Calculated properties

Within r2SCAN+rVV10, La5In2Te2 (Cmce) is found to have a 5p orbital population per In atom (occupied states) of 2.2, a mean energy of the filled indium 5p states measured from the Fermi level of -1.21 eV, a 5s orbital population per Te atom (occupied states) of 1.6, a mean energy of the filled tellurium 5s states measured from the Fermi level of -12.05 eV, a 5p orbital population per Te atom (occupied states) of 4.4 and a mean energy of the filled tellurium 5p states measured from the Fermi level of -3.84 eV.
Within r2SCAN, LaAs5 (P21/m) is found to have a 4p orbital population per As atom (occupied states) of 3.4 and a VBM-referenced center of mass of the occupied As 4p partial DOS of -3.51 eV.